DFT results

Q: What does HSE06 give for HfTiGe4 [C2/m]?
A: The density of states within about 0.2 eV of the Fermi level is 0.393 states/eV per atom.

Task: estimate the MN15-L result for cubic NbNi$_2$ [No. 227] (ε$_{biax}$ = +1.6% in the (001) plane, all other strains zero).
Answer: density of states within about 0.2 eV of the Fermi level 1.751 states/eV per atom

Task: estimate the LDA result for hexagonal Ni$_2$InSb [No. 187].
Answer: density of states within about 0.2 eV of the Fermi level 0.526 states/eV per atom and mean Fermi velocity 6.506 10⁵ m/s

Task: estimate the PBEsol result for hexagonal Sc$_2$AsTe [No. 194] (biaxial ε$_∥$ = -2%, (0001) plane).
Answer: density of states within about 0.2 eV of the Fermi level 0.505 states/eV per atom, energy relative to the unstrained cell 7.397 meV/atom and mean in-plane stress, positive in tension -2.810 GPa